r2SCAN+D3(BJ) gives a two-dimensional structure of In4TeSeS2 [Cm] (thickness 1 layer) an energy of cleavage of 0.23 J/m2. PBE gives Ti2MoRu [P4/mmm] a D(E) averaged from about 0.2 eV below to about 0.2 eV above E_F of 0.829 states/eV per atom and a ⟨v_F⟩ of 4.676 10⁵ m/s. PET-OMat-S (machine-learned potential) predicts that ZrWC [P3m1] has an E_form of -0.39 eV/atom. AM05 predicts that SnSi3 [P-4m2] (remark: doubtful: the gap is so narrow that the bands may be crossed or inverted) has a calculated smallest direct gap of 0.468 eV. HSE06 gives InGaSi2S2 [P2_1/m] a net magnetic moment μ of 0.00 μB per atom. r2SCAN, of the electrons alone, at long wavelengths predicts that c-ZrO2 has an optical refractive index of 2.306 and a birefringence δ of 0.000. Experiment gives it a refractive index of 2.17 (cubic). Experiment gives ZrO2 (baddeleyite, P21/c) a size of the birefringence of 0.07 (greatest minus least index). PET-OMAD-S (machine-learned potential) gives A15 Ta3Sb an E_form of -0.15 eV/atom. PBE gives MgRh4SbAs2 [P4/mmm] a calculated band gap E_g of 0.00 eV.